| compound | symmetry | case | functional | remark | result | expt. |
|---|---|---|---|---|---|---|
| monoclinic Ba3RuO5 | P21/m, No. 11 | - | DFT (r2SCAN) | - | ρ_calc 6.47 g/cm^3; energy relative to competing phases 38 meV atom⁻¹; cohesive energy 5.32 eV per atom; DOS at the Fermi level 0.23 per eV per atom | - |
| CdNiSnSe4 | I-4 | - | DFT (r2SCAN) | not the ground state | ρ_calc 5.404 g/cm^3; ⟨d_NN⟩ 2.445 Å; a 5.851 Å; unit cell dimension c 10.87 Å; average distance from the Ni site to its 4 nearest neighbors 2.378 Å | - |
| Cd5HgS3Se3 | Cm | - | DFT (r2SCAN) | - | ρ_calc 5.559 g/cm^3; ⟨d_NN⟩ 2.579 Å; a 15.73 Å; lattice parameter b 4.262 Å; unit cell dimension c 10.12 Å; β (conventional cell) 105.3 ° | - |
| NiRuTaO6 | Cmmm | - | r2SCAN+U | - | ρ_calc 7.37 g/cm^3; energy relative to competing phases 20 meV atom⁻¹ | - |
| orthorhombic Ba3GaSb3 | Cmce, No. 64 | - | r2SCAN+rVV10 | - | ρ_calc 5.25 g/cm^3; energy relative to competing phases -30 meV atom⁻¹; cohesive energy 3.71 eV per atom | Ba3GaSb3 (orthorhombic, Pnma): density 5.28 g/cm³ (calculated from X-ray cell) |
| BeGa2S4 | I-42m | - | DFT (r2SCAN) | - | ρ_calc 3.40 g/cm^3; energy relative to competing phases -16 meV atom⁻¹; cohesive energy 3.99 eV per atom | - |
| SiSn3O8 | C2/m | - | DFT (r2SCAN) | - | ρ_calc 6.482 g/cm^3; ⟨d_NN⟩ 1.899 Å; a 9.118 Å; lattice parameter b 6.165 Å; unit cell dimension c 4.668 Å; β (conventional cell) 90.08 ° | - |
| orthorhombic RbPdF5 | Imma, No. 74 | - | DFT (r2SCAN) | - | ρ_calc 3.94 g/cm^3 | - |
| Y0.37Si0.33Al0.3O1.32N0.23 glass | - | - | r2SCAN+rVV10 | a learned potential made the glass | density d 3.85 g/cm^3 | - |
| tetragonal Y5SiS4 | I4/m, No. 87 | - | DFT (PBEsol) | - | ρ_calc 4.718 g/cm^3; ⟨d_NN⟩ 2.753 Å; a 8.748 Å; unit cell dimension c 5.526 Å; average distance from the Y site to its 6 nearest neighbors 2.765 Å | - |
| orthorhombic Ti2NbAl | Cmcm, No. 63 | - | DFT (r2SCAN) | - | ρ_calc 5.34 g/cm^3; cohesive energy 5.15 eV per atom; DOS at the Fermi level 0.706 per eV per atom | - |
| Ca10Ti3O16 | R-3m | no spin | DFT (r2SCAN) | - | ρ_calc 3.35 g/cm^3; cohesive energy 6.08 eV per atom | - |
| cubic Mg3MnO4 | Pm-3m, No. 221 | - | r2SCAN+U | - | ρ_calc 4.05 g/cm^3; energy relative to competing phases 31 meV atom⁻¹ | - |
| hexagonal Zr2S | P63/mmc, No. 194 | - | DFT (r2SCAN) | - | ρ_calc 5.91 g/cm^3; energy relative to competing phases 93 meV atom⁻¹; cohesive energy 5.92 eV per atom; DOS at the Fermi level 0.81 per eV per atom | - |
| orthorhombic SiAs2 | - | - | r2SCAN+rVV10 | - | ρ_calc 4.25 g/cm^3; energy relative to competing phases -28 meV atom⁻¹; cohesive energy 3.75 eV per atom | density 4.3 g/cm³ |
| orthorhombic Sc3MgC4 | Immm, No. 71 | - | DFT (r2SCAN) | - | ρ_calc 3.55 g/cm^3; energy relative to competing phases 27 meV atom⁻¹; cohesive energy 5.98 eV per atom; DOS at the Fermi level 0.24 per eV per atom | - |